DFT results

SCAN gives K4BeAs2 [R-3m] (remark: doubtful: it includes the strain energy of another functional's geometry) a formation energy of -0.54 eV/atom.